Calculated properties

With r2SCAN, we obtain for BaRuZn2In (P4/mmm) a resistivity times mean free path along worst axis of 26.8 ×10⁻¹⁶ Ω m².